Calculated properties

compound  symmetry  functional  result
Y4CuO7  C2/m  HSE  electronic part of the relative permittivity (ε_el) 4.21; real part of the refractive index 2.05; birefringence Δn 0.195; below-gap reflectance 0.119; electronic polarizability α_e 19.1 Å³ per formula unit
Ca2SnTe3  Immm  r2SCAN and r2SCAN+rVV10  electronic part of the relative permittivity (ε_el) 10.9; vibrational part of the static dielectric constant 36.1; real part of the refractive index 3.30; birefringence Δn 0.963; below-gap reflectance 0.286; electronic polarizability α_e 35.4 Å³ per formula unit
Zr3Pd4Bi4  I-42m  r²SCAN  electronic part of the relative permittivity (ε_el) 20.7; vibrational part of the static dielectric constant 3.13; real part of the refractive index 4.55; birefringence Δn 0.080; below-gap reflectance 0.409; electronic polarizability α_e 55.4 Å³ per formula unit
Ca3Si9B36C  R3m  r²SCAN  electronic part of the relative permittivity (ε_el) 8.78; lowest zone-center optical phonon frequency 169 1/cm; highest Γ-point phonon frequency including LO–TO splitting 1060 1/cm; average polar-mode frequency ⟨ω⟩ 226 1/cm
Ti2FePtSb2  I-42d  r²SCAN  electronic part of the relative permittivity (ε_el) 19.3; vibrational part of the static dielectric constant 13.2; real part of the refractive index 4.39; birefringence Δn 0.057; below-gap reflectance 0.396; electronic polarizability α_e 22.5 Å³ per formula unit
Sr2AgIrO6  P-1  HSE  electronic part of the relative permittivity (ε_el) 7.93; real part of the refractive index 2.82; birefringence Δn 0.730; below-gap reflectance 0.226; electronic polarizability α_e 22.9 Å³ per formula unit
RhSnSbO6  P42nm  r²SCAN  electronic part of the relative permittivity (ε_el) 5.44; vibrational part of the static dielectric constant 5.38; real part of the refractive index 2.33; birefringence Δn 0.236; below-gap reflectance 0.160; electronic polarizability α_e 14.7 Å³ per formula unit
K5CuSb2  R-3m  HSE  electronic part of the relative permittivity (ε_el) 5.74; real part of the refractive index 2.39; birefringence Δn 0.355; below-gap reflectance 0.169; electronic polarizability α_e 40.8 Å³ per formula unit